Computed values

| compound | space group | system | theory | figure of merit zT at 600 K and optimal electron doping, with κl scaled from its 300 K value |
|---|---|---|---|---|
| Au2SbAsTe2 | No. 14 | temperature: 300 | derived from AMSET without the carriers' screening of phonons (r²SCAN's bands fitted to HSE06's, with spin-orbit coupling), and from the phonons' Boltzmann equation (r²SCAN+rVV10) | 2.70 |